{"compound": "Co1 O2 Rb5 Se1", "space_group": "P4/mmm", "method": "r²SCAN with spin–orbit coupling", "orbital moments (spins along a, Co) [μB]": 0.066}
{"compound": "Mo4Ru", "space_group": "R-3m", "system": "(01-18) surface", "method": "r²SCAN", "surface energy [J/m²]": 2.95}
{"compound": "NiSbAs", "space_group": "P21/c", "method": "PET-OMAD-S (machine-learned potential)", "volume [Å³ per atom]": 18.3}
{"compound": "Cs1 F11 Sb2", "space_group": "P2₁/c", "method": "r²SCAN", "mean electron effective mass [electron masses]": 1.00}
{"compound": "KDy(CO3)2", "space_group": "C2/c", "method": "r²SCAN", "electron mass (at 3° from the normal to the bc plane) [m_e]": 0.97, "electron mass (along b) [m_e]": 1.0, "electron mass (at 3° from c) [m_e]": 2.7}
{"compound": "Ga4 La1 Pd6", "space_group": "P-6m2", "method": "r²SCAN", "absorption of a small sphere in water (400 to 700 nm) [μm²/μm³]": 18, "absorption of a small sphere in water (700 to 1350 nm) [μm²/μm³]": 5.4}
{"compound": "Eu2 I2 Se1", "space_group": "R-3m", "method": "r²SCAN+rVV10", "energy above hull [meV/atom]": 23, "cohesive energy [eV/atom]": 4.11, "density [g/cm³]": 5.80, "formation energy with spin-orbit coupling [eV/atom]": -2.018}
{"compound": "Cd2 Cs2 Sn1 Te4", "space_group": "C2/m", "method": "LDA", "volume [Å³ per atom]": 35.8}
{"compound": "cotunnite-type calcium fluoride", "system": "interstitial Li (Liᵢ), optimal growth conditions for forming the defect", "method": "r²SCAN with HSE06 band edges", "remark": "further charges may be stable", "formation energy with Fermi level in mid gap [eV]": -0.84}
{"compound": "Ac2 Ir1 Li1 O6", "space_group": "P2₁/c", "method": "r²SCAN", "mean Bader charge (Li) [e]": 0.91, "mean Bader charge (Ac) [e]": 2.29, "mean Bader charge (Ir) [e]": 1.94, "mean Bader charge (O) [e]": -1.24}
{"compound": "Ba1 C2 Mg1 O6", "space_group": "R-3", "method": "HISS", "lowest optical phonon at the zone centre (negative if imaginary) [cm⁻¹]": 46.07}
{"compound": "Fm-3m Au(100) on I-43m Ca4Al6O13(100)", "method": "r²SCAN+rVV10 with HSE06 band edges", "remark": "this method failed a lab check: a barrier's change between two metals on one substrate", "electron barrier [eV]": 2.69, "hole barrier [eV]": 2.91}
{"compound": "AgCu4(PO4)3", "space_group": "C2/c", "method": "r²SCAN", "mean electron effective mass [electron masses]": 19.00}
{"compound": "C₁₂H₁₂CdO₆", "space_group": "C222₁", "method": "r²SCAN+rVV10", "mean Bader charge (Cd) [e]": 1.39, "mean Bader charge (H) [e]": 0.26, "mean Bader charge (C) [e]": 0.25, "mean Bader charge (O) [e]": -1.26}
{"compound": "amorphous Ge18Se82", "method": "r²SCAN+rVV10", "remark": "a learned potential made the glass; this method failed its lab check; its conductivities tend to be low", "Allen-Feldman thermal conductivity (100 K) [W/(m K)]": 0.120, "Allen-Feldman thermal conductivity (150 K) [W/(m K)]": 0.127, "Allen-Feldman thermal conductivity (200 K) [W/(m K)]": 0.130, "Allen-Feldman thermal conductivity (250 K) [W/(m K)]": 0.132, "Allen-Feldman thermal conductivity (400 K) [W/(m K)]": 0.133, "Allen-Feldman thermal conductivity (500 K) [W/(m K)]": 0.134}
{"compound": "LaAsTe(001) (Pnma) covered by V₈N(100) (P4₂/mnm)", "method": "r²SCAN+rVV10", "shortest distance across [Å]": 2.33}
{"compound": "Li1 S2 Y1", "space_group": "P-3m1", "method": "HSE06+BSE", "binding energy of the lowest direct exciton [eV]": 0.362, "refractive index at 589 nm with excitons": 2.686}
{"compound": "O6 Ru1 Y2(10-4) slab", "space_group": "P2₁/c", "method": "r²SCAN+rVV10", "surface energy [J/m²]": 0.93}
{"compound": "Ag1 Bi1 F4", "space_group": "P4/mmm", "system": "Ag interstitial (Agᵢ), optimal growth conditions for forming the defect", "method": "r²SCAN with HSE06 band edges", "remark": "further charges may be stable", "formation energy with Fermi level at valence band top (charge 0) [eV]": 2.78}
{"compound": "Fm-3m NiSi2(110) on F-43m ZnS(110)", "method": "r²SCAN+rVV10 with HSE06 band edges", "remark": "this method failed a lab check: a barrier's change between two metals on one substrate", "electron barrier [eV]": 1.20, "hole barrier [eV]": 2.20}
{"compound": "Cs2CaMgP2", "space_group": "P-4m2", "method": "r²SCAN+rVV10", "nearest neighbours (Ca–P) [Å]": 2.78, "nearest neighbours (Mg–P) [Å]": 2.78, "nearest neighbours (Cs–P) [Å]": 3.73}
{"compound": "H8 La2 Ra1", "space_group": "Immm", "method": "r²SCAN", "electron density of states mass [m_e]": 2.2, "effective density of conduction states at 300 K [per cm³]": 8.3e+19, "distance to the next conduction band [eV]": 0.92, "hole mass [m_e]": 0.72, "hole density of states mass [m_e]": 1.3, "effective density of valence states at 300 K [per cm³]": 3.8e+19}
{"compound": "zircon-type hafnium silicate", "system": "Si–H complex (Si_Hf–Hᵢ)", "method": "HSE", "remark": "some electrons of Si_Hf–H_i(-3) may be the host's own; shallow levels aren't counted", "lowest stable charge [e]": -3}
{"compound": "Ba1 Pt2 Si2", "space_group": "C2/c", "method": "r²SCAN", "formation energy [eV per atom]": -1.04}
{"compound": "CoNiAl2", "space_group": "Fm-3m", "method": "GAM", "formation energy [eV per atom]": -0.56}
{"compound": "C₁₁H₁₃N₃O₈", "space_group": "P-1", "method": "r²SCAN+rVV10", "calculated least direct gap [eV]": 2.98}
{"compound": "AgNbO3", "space_group": "I41", "method": "r²SCAN", "formation energy [eV per atom]": -1.95}
{"compound": "ZnInGaO₄ (indium gallium zinc oxide)", "space_group": "R3m", "method": "Boltzmann equation in r²SCAN", "share of the lattice thermal conductivity that is tunnelling between modes at 300 K by the Boltzmann equation in r2SCAN [%]": 0.99, "ratio of the lattice thermal conductivity in r2SCAN at 300 K in the best direction to that in the worst": 1.51, "lattice thermal conductivity in r2SCAN at 300 K in the worst direction [W/(m K)]": 16.75, "mean width of the phonons, as a share of their frequency, in r2SCAN at 300 K [%]": 1.4, "mean lattice thermal conductivity at 300 K by the Boltzmann equation in r2SCAN [W/(m K)]": 22.39}
{"compound": "Cu1 In1 Mg2 S4", "space_group": "I-42m", "method": "r²SCAN", "mean static permittivity": 8.0, "mean polar phonon [meV]": 43, "mean phonon [meV]": 27}
{"compound": "MnFeS2", "space_group": "P-4m2", "method": "r²SCAN+rVV10", "magnetisation [T]": 0.15}
{"compound": "realgar (tetraarsenic tetrasulfide)", "space_group": "P2₁/c", "system": "As-site Ge (GeAs)", "method": "the study of a defect (r²SCAN+rVV10, against HSE06's band edges)", "defect's formation energy in mid-gap, under the growth that favours it [eV]": 0.86}
{"compound": "monoclinic gallium oxide", "system": "Ca–Si complex (CaGa–SiGa)", "method": "r²SCAN", "binding energy (positive if they attract) (Ca_Ga(0) + Si_Ga(+1) → Ca_Ga–Si_Ga(+1)) [eV]": 0.33, "binding energy (positive if they attract) (Ca_Ga(-1) + Si_Ga(+1) → Ca_Ga–Si_Ga(0)) [eV]": 0.62}